Formula	Symmetry	Method	Result
AuSnSb2	Cmmm	AM05	unit-cell volume (Z = 2) 201.4 Å³
PbZnS2	P3m1	optB88-vdW	unit-cell volume 109.1 Å³; number of formula units Z 1
TiNbCSi	R3m	PBEsol	unit-cell volume (hexagonal axes, 12 atoms) 159.7 Å³; volume per atom 13.31 Å³
tetragonal bismuth(III) oxyiodide	-	PBE	unit-cell volume (6 atoms) 169.7 Å³; volume per atom 28.29 Å³
Pt2AuB2	I4/mmm	r2SCAN	unit-cell volume 128.5 Å³; number of atoms in the cell 10
Sr17Cu18ZnP18	C2	HSE06	unit-cell volume (Z = 2) 2240 Å³
HgCd2Se2S	Imm2	r2SCAN+rVV10	unit-cell volume 329.0 Å³; number of atoms in the cell 12
trizinc diphosphide (Zn3P2)	Ia-3	r2SCAN	unit-cell volume 1460 Å³; number of formula units Z 16
Tl2BiP2S7	C2/c	PBE	unit-cell volume (96 atoms) 2718 Å³
Ga5Al2As4Bi3	R3m	r2SCAN	unit-cell volume (hexagonal axes) 1116 Å³; number of formula units Z 3
BaNiPb2	Cmcm	HISS	unit-cell volume (16 atoms) 445.1 Å³
K3AuSe2	R-3c	r2SCAN+rVV10	unit-cell volume (hexagonal axes) 1223 Å³; number of formula units Z 6
Ba2MnTaO6	Fm-3m	PET-OMat-S (machine-learned potential)	unit-cell volume (40 atoms) 554.4 Å³; volume per atom 13.86 Å³
Ag2MnSnTe4	I-42m	r2SCAN+rVV10	unit-cell volume (Z = 2) 517.6 Å³
MgTcAs	P4/nmm	r2SCAN	unit-cell volume (Z = 2) 104.8 Å³
Ni3ZnO7	R-3	PBEsol	unit-cell volume (hexagonal axes) 661.8 Å³; number of atoms in the cell 66; volume per atom 10.03 Å³
In2Ga2AlP2As3	Cm	LDA	unit-cell volume (20 atoms) 464.0 Å³
calcium carbodiimide (CaCN2)	P63/mmc	r2SCAN+rVV10	unit-cell volume (Z = 2) 114.5 Å³
P2S2Se	R-3m	r2SCAN+D3(BJ)	unit-cell volume (hexagonal axes, 15 atoms) 282.8 Å³
BaLa2Se4	Fd-3m	PET-MAD-S 1.6 (machine-learned potential)	unit-cell volume (Z = 8) 2114 Å³
V2CoAl	I4/mmm	r2SCAN	unit-cell volume 201.9 Å³; number of formula units Z 4
ZrMoN2	R-3m	PBE	unit-cell volume (hexagonal axes, Z = 3) 133.2 Å³
BiRuO3	R3c	PBEsol	unit-cell volume (hexagonal axes, 30 atoms) 353.6 Å³; volume per atom 11.79 Å³
Ba2Ca2Cu4BiSb3	Cm	PBEsol	unit-cell volume (Z = 2) 610.2 Å³